Computed values

When hafnium tantalum germanide (HfTaGe₄) (C2/m) is calculated with HSE06, the average DOS within approximately ±0.2 eV of the Fermi level is 0.338 states/eV per atom.

When AgZn2WO6 (C2/m) is calculated with r²SCAN, the Pugh's ratio B/G is 2.68, the longitudinal wave velocity is 5.19 km/s, the S-wave velocity VS is 2.59 km/s, the average sound velocity is 2.91 km/s, the Debye temperature TD is 376 K and the lower limit of lattice thermal conductivity is 1.1 W/(m K).

When magnesium cadmium telluride (MgCdTe₂) (R3m) (for T = 300 K) is calculated with r²SCAN+rVV10, the phonon thermal conductivity is 5.8 W/(m K), the isotopically pure κph is 6.0 W/(m K), the lattice thermal conductivity including grain-boundary scattering (100 nm grains) is 2.9 W/(m K), the phonon thermal diffusivity is 5.0 mm²/s, the ρc_v is 1.17 MJ/(m³ K) and the heat-capacity-weighted anharmonic phonon linewidth as a percentage of frequency is 1.4.

When 2H-tungsten ditelluride (P6₃/mmc) (uniaxial [112̄0] strain of -0.75%) is calculated with vdW-DF-C09, the theoretical smallest direct gap is 1.059 eV.

When F(O) in C₁₆H₁₂K₂O₆ (P2₁/c) (on the 4e position, fractional coordinates 0.08, 0.66, 0.32) is calculated with r²SCAN+rVV10 with HSE06 band edges, the number of unpaired electrons (q = +1) is 0.00, the number of unpaired electrons (q = 0) is 1 and the number of unpaired electrons (q = -1) is 0.00.

When Ti2NP (R3m) is calculated with PBEsol, the bulk modulus is 212 GPa.

When BaMo2O5(SeO3)2 (Cmc21) (at 300 K) is calculated with r²SCAN, the ρc_v is 2.00 MJ/(m³ K).

When α-boron suboxide (wavelength: 248, thickness: 2000, diameter: 50, bias: 3, gap: G0W0, bands: semilocal) is calculated with AMSET (on r²SCAN's bands), the photodiode electron mobility μn is 8582.6 cm2/V·s and the μp in the photodiode is 3496.4 cm2/V·s.

We ran r²SCAN+rVV10 on In substituting for Mg (13-fold site) in Mg3RhAg2 (P4/mmm) (1 in 12) and found that its average DOS within approximately ±0.4 eV of the Fermi level is 0.272 states/eV per atom.

When O vacancy in CaTe3O8 (C2/c) (site 8f at 0.1 0.24 0.12) is calculated with HSE06 (remark: From another starting structure this defect rearranged the whole cell, so a lower form exists, its energies are upper limits, and its levels may be wrong), the (2+/0) CTL above the VBM is 1.29 eV and the (2+/0) CTL below the CBM is 2.41 eV.

We ran r²SCAN with HSE06 band edges on P(N) in scandium carbodiimide (R3̄c) (host decomposition products as atomic reservoirs) (remark: further charges may be stable) and found that its defect formation energy of the +2 charge state for EF at the valence band edge is 1.12 eV, its defect formation energy of the +1 charge state for EF at the valence band edge is 2.31 eV and its defect formation energy of the 0 charge state for EF at the valence band edge is 3.86 eV.

We ran r²SCAN on Y₃AgSiS₇ (P6₃) and found that its ∂Eg/∂p is -29.3 meV/GPa, its theoretical change in band gap per unit volumetric strain is 2.13 eV, its theoretical volume deformation potential of the minimum direct band gap is 1.46 eV and its inverse volume compressibility is 72.5 GPa.

We ran r²SCAN on ε-Au₃In and found that its electronic density of states N(EF) with SO coupling is 0.32 per eV per atom.

When CaSi(PO₄)₂ (P3̄) is calculated with r²SCAN, the average partial charge on calcium by Bader partitioning is 1.71 e, the average partial charge on silicon by Bader partitioning is 3.38 e, the average partial charge on phosphorus by Bader partitioning is 3.91 e and the average partial charge on oxygen by Bader partitioning is -1.61 e.

We ran r²SCAN on rock-salt yttrium monoselenide(001) surface (8.5 Å thick film) and found that its surface energy per unit area is 0.50 J/m^2.

When Sr3Ca12Zn (P4/mmm) is calculated with r²SCAN, the CIELAB lightness L* is 89, the color coordinate a* is -4, the b* value is 14 and the CIE 1976 a,b chroma is 15.

When intermetallic LaAu₂ZnAl₂(112̄0) surface (P3̄m1) (8.8 Å thick film) is calculated with PBEsol (remark: doubtful), the average DOS within approximately ±0.2 eV of the Fermi level is 0.579 states/eV per atom.

When BaZrCu (P4/nmm) is calculated with HSE06, the lowest optical phonon frequency at Γ (imaginary shown as negative) is 59.96 cm^-1.

When silver cadmium chloride (Ag₂Cd₃Cl₈) (C2/m) is calculated with r²SCAN+rVV10, the theoretical direct band gap is 2.92 eV.

We ran HSE12 on molybdenum monocarbide (Cmcm) (at 12 gigapascals) and found that its lowest optical phonon frequency at Γ (imaginary shown as negative) is 142.0 cm^-1.

We ran PBEsol on neutral Hᵢ in intermetallic MgLa₂Sn₈ (P4/mmm) (cell size N_atoms = 33) and found that its average DOS within approximately ±0.4 eV of the Fermi level is 0.523 states/eV per atom.

When SrCdSi₂P₄ (I4̄) is calculated with r²SCANh, the volume per atom is 22.0 Å^3/atom.

We ran r²SCAN+SOC on intermetallic ZrNi₂Rh (P4/mmm) and found that its orbital moment of Ni for c-axis magnetisation is 0.023 Bohr magnetons, its orbital moment of Rh for c-axis magnetisation is 0.010 Bohr magnetons and its Ni orbital moment for magnetization along the a axis is 0.021 Bohr magnetons.

We ran r²SCAN+rVV10 with HSE06 band edges on As on Se's site in orthorhombic Bi2Se3 (Pnma) (site 4c at 0.37 0.25 0.55) and found that its (3+/1+) CTL above the VBM is 0.56 eV, its (3+/1+) CTL below the CBM is 0.97 eV, its (1+/1-) CTL above the VBM is 0.76 eV and its (1+/1-) CTL below the CBM is 0.77 eV.

We ran r²SCAN on Zn2HfO4 (C2/m) and found that its electron effective mass is 0.36 m0.

When sodium thallium manganese iodide (Na₃Tl₃MnI₈) (R3̄m) is calculated with r²SCAN+U+rVV10, the principal EFG component Vzz at the Mn site is 0.124 ×10²¹ V/m², the asymmetry parameter of the electric field gradient at Mn is 0.00, the abs(CQ) for Mn is 0.992 MHz and the highest ν_NQR(Mn) is 0.298 MHz.

When CB electrons in Ruddlesden-Popper Rb₃Cd₂Cl₇ is calculated with HSE06+SOC, the peak thermoelectric power factor per relaxation time at 300 K is 3.5 ×10¹⁰ W/(m K² s), the peak thermoelectric power factor per relaxation time at 600 K is 8.4 ×10¹⁰ W/(m K² s) and the peak thermoelectric power factor per relaxation time at 900 K is 13 ×10¹⁰ W/(m K² s).

When scandium hafnium rhodium silicide (Sc₂HfRh₅Si₂) (P4/mbm) is calculated with r²SCAN, the CIELAB lightness L* is 72, the color coordinate a* is 3, the b* value is 0.00 and the CIE 1976 a,b chroma is 3.

We ran PBEsol+DMFT on a neutral O interstitial in CaNi8 (I4/mmm) (27-atom cell) and found that its largest long-lived d-shell local moment in the paramagnetic state is 0.348 Bohr magnetons and its maximum equal-time d-shell moment is 1.040 Bohr magnetons.

When Tl(H₂S)(SH) (P1̄) is calculated with r²SCAN+rVV10, the electron m* at 18° relative to [101] is 0.56 m0, the electron m* at 15° relative to [111̄] is 0.67 m0 and the electron m* at 21° relative to [11̄0] is 1.2 m0.

When Y4TiO4Se4 (C2/m) is calculated with r²SCAN+SOC (remark: The undoped crystal's own electrons and holes change the coefficient by 10 μV/K or more up to 10¹⁸ per cm³ at 600 K and up to 10²⁰ at 900 K, and the second set's often at heavier doping and lower temperature too. Those values, of which some even have their sign reversed, hang on the gap, and on giving electrons and holes the same relaxation time. r2SCAN usually makes a gap too narrow. HSE06 gives these bands a gap of 1.18 eV), the Seebeck coefficient along the most conductive principal axis at 600 K without doping is -302 uV/K, the Seebeck coefficient along the most conductive principal axis at 900 K without doping is -254 uV/K, the Seebeck coefficient α without doping (second most conductive axis, T = 600 K) is 504 uV/K, the Seebeck coefficient α without doping (second most conductive axis, T = 900 K) is 418 uV/K and the intrinsic thermopower along the third most conductive direction at 600 K is 547 uV/K.

We ran HSE06 on SnSi2 (Imm2) (on the lattice of GeSi2) and found that its theoretical smallest direct gap is 0.891 eV.